DFT results

According to HSE06, the (11-20) surface of F6 Fe1 Ga1 (space group No. 148) (top layer 2 F, then F, from the bulk band edges) has a surface electron affinity of 7.1 eV.